First-principles data

Co₅Al₆(100) surface in #71, terminated by Co₅Al₆ over Co₅Al₆ by DFT-r2SCAN → work function φ 4.70 eV
Zr₅Ge₄(110) surface in #92, terminated by Zr₅Ge₄ over 2 Ge by DFT-r2SCAN → work function φ 4.23 eV
CuAuSn in I4/mmm, (114) surface by DFT-PBEsol → work function φ 4.60 eV
TiSTe in R-3m, sheet, 3 layers by DFT (LDA) (remark: doubtful) → work function φ 4.98 eV
Pd₃B(10-10) surface in #182, terminated by Pd₂B over Pd₂B by DFT-r2SCAN → work function φ 4.81 eV
Ba₂Ru₃O₉(110) surface in #197, terminated by O over O and BaRuO₄ by DFT-r2SCAN → work function φ 5.04 eV
SrAu₆In₄(11-20) surface in #174, terminated by half a plane of In over SrIn by DFT-r2SCAN → work function φ 3.63 eV
Cr₂FeP₃(102) surface in #14 by DFT-r2SCAN → work function φ 4.81 eV
CaPt₃Ga₂(20-21) surface in #191, terminated by Ga over 3 Pt by DFT-r2SCAN → work function φ 4.68 eV
LaPd3S4 in Pm-3n, (110) surface, ending in half a plane of PdS2 over Pd by DFT-r2SCAN → work function φ 5.42 eV
Ag₂AuSiS₄(110) surface in #121, terminated by S over 2 Ag by DFT-r2SCAN → work function φ 5.83 eV
La2Au3Ga4Al in P-4m2, (100) surface, ending in LaAu2Ga2 over LaAuGa2Al by DFT-r2SCAN → work function φ 3.95 eV
La₃Pd₂Ag(11-20) surface in #167, d_slab = 3.8 Å by vdW-DF2 (remark: doubtful: the cell's symmetry or starting geometry may have kept it from a lower structure) → work function φ 3.11 eV
ZrTaNi₆(001) surface in #51, spin-restricted by DFT-r2SCAN → work function φ 4.68 eV
Hf₂Sn(010) surface in #62 by DFT-r2SCAN → work function φ 4.16 eV
ScCu₄In(111) surface in #216, terminated by 3 Cu over Sc by DFT-r2SCAN → work function φ 4.92 eV